* Ta$_3$AsS$_3$ [#176]: DFT-r2SCAN volume of the unit cell 279.0 Å³, number of atoms in the cell 14, volume per atom 19.93 Å³
* Ca$_2$Hf$_2$ON$_3$ [#166]: DFT-r2SCAN unit cell volume (hexagonal axes, Z = 6) 612.0 Å³, volume per atom 12.75 Å³
* AgBS$_2$ [#122]: DFT-HSE06 cell volume (16 atoms) 257.9 Å³
* As$_2$S$_2$Se [#14]: HSE06+D3 unit-cell volume 508.9 Å³, number of formula units Z 4